Computed values

[rVV10] Si3GeTe4I4 (space group P1), biaxially strained by -1.5% in the (010) plane: lowest optical phonon at the zone centre (negative if imaginary) = 31.76 cm⁻¹
[r2SCAN + spin-orbit coupling] Pr2Ti2O5S2 (space group I4/mmm), conduction electrons (remark: The undoped crystal's own electrons and holes change the coefficient by 10 μV/K or more up to 10¹⁸ per cm³ at 900 K, and the second set's often at heavier doping and lower temperature too. Those values hang on the gap, and on giving electrons and holes the same relaxation time. r2SCAN usually makes a gap too narrow. In the DFT code and without spin-orbit coupling, HSE06 gives these bands a gap of 2.05 eV): Seebeck coefficient at 300 K (doping 1e+18 per cm³) = -567 μV/K, Seebeck coefficient at 300 K (doping 1e+19 per cm³) = -369 μV/K, Seebeck coefficient at 300 K (doping 1e+20 per cm³) = -176 μV/K, Seebeck coefficient at 300 K (doping 1e+21 per cm³) = -33 μV/K
[DFT-PBEsol] Sr2RuMnO6 (space group P4/mbm): calculated band gap = 0.00 eV
[DFT-r2SCAN] Y6NiRh (space group Pmc2_1): formation energy = -0.36 eV/atom
[PET-OMat-S (machine-learned potential)] Au3CuCl4 (space group I-42m), on the lattice of Ag3CuCl4: lowest optical phonon at the zone centre (negative if imaginary) = -74.82 cm⁻¹
[HSE06+D3] ordered Hg0.5Cd0.5Po (space group Pnma): bulk modulus in HSE06 = 27 GPa, shear modulus in HSE06 = 10 GPa, Young's modulus in HSE06 = 27 GPa, mean sound speed = 1.21 km/s, shear modulus of the softest plane and direction = 5.0 GPa
[DFT-r2SCAN] V5PdPt4 (space group P4/mmm): bulk modulus = 210 GPa
[DFT-r2SCAN] CaNiAs2 (space group Cmcm): magnetic moment = 0.00 μB/atom
[r2SCAN+rVV10] defect chalcopyrite magnesium gallium selenide, T = 600 K: lattice thermal conductivity within one 100 nm grain (a) = 1.8 W/(m K), lattice thermal conductivity within one 100 nm grain (b) = 1.8 W/(m K), lattice thermal conductivity within one 100 nm grain (c) = 2.7 W/(m K)
[r2SCAN with HSE06 band edges] LaCuS2 (space group P2_1/c), substitutional Mg on the Cu site, optimal growth conditions for forming the defect (remark: further charges may be stable): formation energy with Fermi level in mid gap = 1.02 eV
[DFT-r2SCAN] IrAuSn2 (space group P-3m1): resistivity at 300 K = 13.0 μΩ cm
[DFT-r2SCAN] Sn2OF5 (space group C2/m): Frohlich binding (hole) = 326 meV, Frohlich binding (electron) = 144 meV
[DFT-HSE06] Ag3ScCl6 (space group R-3): magnetic moment = 0.00 μB/atom
[DFT-r2SCAN] LiGaO2 (lithium metagallate) (space group Pna2_1), (010) surface, outermost layer LiGaO2, subsurface LiGaO2: filled surface states above valence top = 0.60 eV, tensile surface stress averaged over directions = -0.6 N/m
[DFT-r2SCAN] Ba4CaZr5O15 (space group P4/mmm): electron density of states mass = 1.4 m_e, effective density of conduction states at 300 K = 4e+19 per cm³, distance to the next conduction band = 0.00 eV, hole mass = 2.6 m_e, hole density of states mass = 4.0 m_e, effective density of valence states at 300 K = 2e+20 per cm³
[DFT-r2SCAN] NaThCoH6 (space group F-43m): nearest neighbours (Co–H) = 1.68 Å, nearest neighbours (Na–H) = 2.47 Å, nearest neighbours (Th–H) = 2.47 Å